Pr4Te3Se (space group R-3m) by r2SCAN+rVV10 -> atomic volume 31 A^3/atom
Sc2VTe4 (space group Cm), at 300 K by r2SCAN+rVV10 -> median heat-carrier MFP 46 nm, median heat-carrier speed 2.0 km/s, median τ_ph (heat carriers) 24 ps
BiAlSe2F4 (space group P1) by r2SCAN+rVV10 -> enthalpy of formation -2.4 eV atom⁻¹
crystalline TaZrC2 electrode on a-ZrO2, with 7 interfacial O atoms per nm² by r2SCAN with HSE06 band edges (remark: a learned potential made the glass; doubtful) -> hole Schottky barrier 4.054 eV
ZrMn4Al (space group F-43m) by r²SCAN -> shear modulus G 67.2 GPa, Young's modulus of elasticity 140 GPa, Poisson coefficient 0.04, ρ 6.30 g/cm^3, bulk modulus of elasticity 51.0 GPa, elastic anisotropy (universal index) 0.20
Cs2SrMgF6 (space group P4/mmm) by r²SCAN -> theoretical energy band gap 7.4 eV
RbCoMnCl6 (space group P1) by r2SCAN+U+rVV10 -> average spin moment m_s per Co site including the moments it induces 3 μB, average spin moment m_s per Mn site including the moments it induces 4 μB
Ag2MgGeO4 (space group I-4), H interstitial (H_i) by HSE06 -> (1+/0) level relative to the valence band maximum 1.93 eV, (1+/0) level's depth below the conduction band minimum 0.05 eV
Ru2Ir2BeSi2 (space group Pnma) by PBEsol -> enthalpy of formation -0.6 eV atom⁻¹
KBa2Pt8 (space group Cm), no spin by r²SCAN -> ρ 14.03 g/cm^3, crystal binding energy relative to isolated atoms 5.16 eV atom⁻¹, total DOS at the Fermi energy 0.409 per eV per atom
Sr2YFeO5 (space group Cmc2_1) by r2SCAN+U -> average QTAIM atomic volume of Sr 16.2 Å^3, average QTAIM atomic volume of Y 12.3 Å^3, average QTAIM atomic volume of Fe 9.4 Å^3, average QTAIM atomic volume of O 15.0 Å^3
YZrCu2 (space group Amm2) by r2SCAN+SOC (remark: doubtful: it includes the strain energy of another functional's geometry) -> enthalpy of formation -0.1 eV atom⁻¹
MoTiSi3C5 (space group P3m1) by PET-OMat-S (machine-learned potential) (remark: without LO-TO splitting) -> highest phonon wavenumber at q = 0 (without LO–TO splitting) 803 cm⁻¹
IrGe (space group P6_3/mmc) by PBEsol -> near-Fermi-level density of states (DOS, window half-width ≈ 0.2 eV) 0.359 states/eV per atom, average band velocity magnitude at E_F 8.310 10⁵ m/s, isotropic shear modulus μ (Hill approximation) 71.47 GPa, E_VRH 192.4 GPa, E − E(Pnma) 65.42 meV atom⁻¹, polycrystalline Poisson's ratio ν (Hill average) 0.346
FrRbCu2Te2 (space group Cm) by r2SCAN + spin-orbit coupling -> spin-orbit-induced spin splitting in the valence band 0.00 meV, conduction-band spin splitting 1 meV, conduction-band spin-splitting coefficient α 0.17 eV Å
ThMn4Sb12 (space group Im-3) by r²SCAN -> ρ 7.31 g/cm^3, energy relative to competing phases 120 meV atom⁻¹, crystal binding energy relative to isolated atoms 3.06 eV atom⁻¹, total DOS at the Fermi energy 0.62 per eV per atom
TeSe2 (space group P-3m1), n-type carriers by HSE06 + spin-orbit coupling -> 600 K Seebeck coefficient when doped to 1e+18 carriers per cubic centimeter -57 μV K⁻¹, 600 K Seebeck coefficient when doped to 1e+19 carriers per cubic centimeter -126 μV K⁻¹, 600 K Seebeck coefficient when doped to 1e+20 carriers per cubic centimeter -83 μV K⁻¹
BiCuSCl2 (space group Cmcm), holes by HSE06 + spin-orbit coupling -> peak relaxation-time-normalized power factor at 300 K 17 ×10¹⁰ W/(m K² s), peak relaxation-time-normalized power factor at 600 K 33 ×10¹⁰ W/(m K² s), peak relaxation-time-normalized power factor at 900 K 43 ×10¹⁰ W/(m K² s)
ZnBe3Te4 (space group P-43m), at 600 K by r²SCAN -> median heat-carrier MFP 57 nm, median heat-carrier speed 2.2 km/s, median τ_ph (heat carriers) 21 ps
MgLi2SiS2Se2 (space group Pm), Pm order with 58% unlike pairs by r²SCAN (remark: doubtful: it includes the strain energy of another functional's geometry) -> enthalpy of formation -1.2 eV atom⁻¹
Ni9SnSi2 (space group P4/mmm) by r²SCAN -> plasma energy 1.92 eV, Fermi velocity v_F (rms) 1.93 ×10⁵ m/s, electrical resistivity times electron MFP 30.8 ×10⁻¹⁶ Ω m², minimum plasma frequency 1.60 eV, largest principal value of ω_p 2.07 eV, product of resistivity and electron mean free path along the most favourable axis 26.9 ×10⁻¹⁶ Ω m²
ScMgNiIr (space group F-43m) by r²SCAN -> NN Mg–Ni separation 2.71 angstrom, NN Sc–Ir separation 2.71 angstrom, NN Sc–Ni separation 2.71 angstrom
amorphous Al72Si23Y5 oxide by a learned potential -> mass density 2.907 g/cm^3, atom density 81.472 atoms/nm³, mean coordination of the cations 4.441
YZr2Cu (space group P4mm) by PBEsol -> enthalpy of formation -0.1 eV atom⁻¹
Ru2B3/cadmium selenide (000-1) contact by r²SCAN -> specific interface energy γ_i 1.06 J m⁻²
Sc4TiTe3 (space group Pm-3m) by r2SCAN+SOC (remark: doubtful) -> magnetic moment 0.5 μ_B/atom
SrGe2P2 (space group P4_2mc), at 300 K by r²SCAN -> phonon thermal conductivity (κ_ph) 1.5 W/(m·K), phonon thermal conductivity of the isotopically pure crystal 1.5 W/(m·K), lattice thermal conductivity κ_L for 100 nm grains 1.1 W/(m·K), lattice thermal diffusivity 0.95 mm²/s, C_V 1.61 MJ/(m³ K), heat-capacity-weighted anharmonic linewidth (% of frequency) 2.7
La6SbP4 (space group Cmcm), 121Sb Mössbauer parameters by r2SCAN+rVV10 -> Sb IS vs. InSb 1.15 mm/s, eQV_zz(Sb) 3.74 mm/s, principal EFG component V_zz at the Sb site -8.52 ×10²¹ V/m², η of the EFG at Sb 0.66
Ag2SbBS4 (space group Pmn2_1) by r²SCAN -> Frohlich constant for electrons 1.22, binding energy of the electron polaron 30 meV, polaronic electron mass 0.75 m0, mean polar LO phonon energy 24 meV
KAgZrTeSe2 (space group P2_1/m) by r2SCAN+rVV10 -> Im ε_inter at ħω = 0.5 eV 0.67, Im ε_inter at ħω = 0.75 eV 0.38, Im ε_inter at ħω = 1 eV 0.50, Im ε_inter at ħω = 1.25 eV 1.0, Im ε_inter at ħω = 1.5 eV 2.2, Im ε_inter at ħω = 2 eV 3.8
YAlO3 (space group Pmc2_1) by r²SCAN -> NN Al–O separation 1.79 angstrom, NN Y–O separation 2.29 angstrom
AgPO3 (space group P2_1/c), substitutional Eu on the Ag site (EuAg), in the growth that favours it most by r2SCAN with HSE06 band edges (remark: further charges may be stable) -> defect formation energy with E_F halfway between the VBM and CBM 2.67 eV